Calculated properties

r2SCAN+rVV10 run on Ca2Cu3Zn (P63/mmc) finished: unit cell volume = 208.8 Å³, number of atoms in the cell = 12, volume per atom = 17.40 Å³
rev-vdW-DF2 run on TaWS₃Se (P3m1) finished: cell volume V (Z = 1) = 115.6 Å³, volume per atom = 19.27 Å³
PET-OMAD-S (machine-learned potential) run on ordered AlAs₀.₅Sb₀.₅ (R3m) finished: volume of the conventional unit cell (hexagonal axes) = 311.2 Å³, number of atoms in the cell = 12, volume per atom = 25.93 Å³
GGA-PBEsol run on GaBAs2 (R3m) finished: volume of the unit cell (hexagonal axes, 24 atoms) = 431.3 Å³
r²SCAN run on LaYMn₄Si₄ (Cmmm) finished: volume of the unit cell = 332.0 Å³, number of atoms in the cell = 20
r2SCAN+D3(BJ) run on La₂AsS (P4/mmm) finished: cell volume V = 109.2 Å³, number of atoms in the cell = 4
r2SCAN+rVV10 run on InPCl₈ (I4̄) finished: cell volume (Z = 2) = 596.4 Å³, volume per atom = 29.82 Å³
GGA-PBEsol run on Co5Al3 (Cmmm) finished: unit cell volume (Z = 2) = 177.0 Å³, volume per atom = 11.06 Å³
GGA-PBEsol run on Ca₂IrO₄ (Cmce) finished: unit cell volume = 347.8 Å³, number of atoms in the cell = 28, volume per atom = 12.42 Å³
GGA-PBEsol run on YSc₂N₃ (P4/nmm) finished: unit-cell volume = 147.8 Å³, number of formula units Z = 2
WC run on Cs4PF (Pmn21) finished: conventional cell volume = 509.1 Å³, number of atoms in the cell = 12, volume per atom = 42.43 Å³
r²SCAN run on Ac₄Al₃CrO₁₂ (P4/mmm) finished: cell volume V = 233.8 Å³, number of atoms in the cell = 20
PET-OMat-S (machine-learned potential) run on Mn₅Sn₃ (P6₃/mcm) finished: unit-cell volume = 275.0 Å³, number of atoms in the cell = 16
MACE-MPA-0+D3(BJ) (machine-learned potential) run on Sr₂ZnCdO₂Te₂ (Cm) finished: volume of the conventional unit cell = 388.9 Å³, number of formula units Z = 2
r2SCAN+SOC run on Ba4PdP (P2/m) finished: cell volume V = 295.7 Å³, number of formula units Z = 1
r²SCAN run on CO₂ (P6₂22) finished: volume of the conventional unit cell = 72.62 Å³, number of atoms in the cell = 9, volume per atom = 8.069 Å³
r²SCAN run on ZnWN₂ (P6₃/mmc) finished: unit cell volume (8 atoms) = 78.62 Å³
MACE-MPA-0 (machine-learned potential) run on Nb₃Al₂ (P4/mbm) finished: conventional cell volume (Z = 2) = 171.8 Å³, volume per atom = 17.18 Å³
r²SCAN run on CGe (I2₁2₁2₁) finished: unit cell volume (Z = 8) = 194.5 Å³
GGA-PBE run on alpha-quartz SiO2 (P3221) finished: cell volume (9 atoms) = 120.3 Å³, volume per atom = 13.37 Å³
LDA run on fluorite CdF₂ finished: unit cell volume (12 atoms) = 148.6 Å³, volume per atom = 12.39 Å³
GGA-PBEsol run on SrCa₂Cd (Cmcm) finished: unit cell volume (16 atoms) = 595.7 Å³
GGA-PBE run on YMo₂Co₁₀ (Immm) finished: volume of the unit cell = 331.2 Å³, number of atoms in the cell = 26, volume per atom = 12.74 Å³
r²SCAN run on DyCuAs₂ (P4/nmm) finished: unit cell volume = 148.3 Å³, number of formula units Z = 2
LDA run on Sn₄S₅Se₃ (R3m) finished: unit cell volume (hexagonal axes) = 854.1 Å³, number of formula units Z = 3, volume per atom = 23.73 Å³
MACE-MPA-0 (machine-learned potential) run on Pb₂MgSe₃ (Immm) finished: volume of the unit cell = 325.9 Å³, number of atoms in the cell = 12
SevenNet-0 (machine-learned potential) run on YRhH₆ (R3̄m) finished: cell volume (hexagonal axes) = 212.5 Å³, number of atoms in the cell = 24
PET-OMat-S (machine-learned potential) run on Co5Cu4Ge2Sb (P3m1) finished: volume of the unit cell = 150.6 Å³, number of formula units Z = 1
GGA-PBE run on AgGaSSe (I2₁2₁2₁) finished: cell volume = 383.9 Å³, number of formula units Z = 4
GGA-PBE run on Ga₃P₂As (Cc) finished: unit cell volume (24 atoms) = 531.4 Å³
r²SCAN run on RhAl₂ (Fm3̄m) finished: conventional cell volume (Z = 4) = 198.0 Å³, volume per atom = 16.50 Å³
optB88-vdW run on TiReS₂Te₂ (P6̄m2) finished: cell volume V = 138.2 Å³, number of formula units Z = 1